Calculated properties

r2SCAN+D4 run on BiCu3O8Se2Cl francisite finished: Cu spin moment = 0.68 μB